Calculated properties

[DFT (LDA)] PtPdCuSn in I-4m2: ΔHf = -0.4 eV atom⁻¹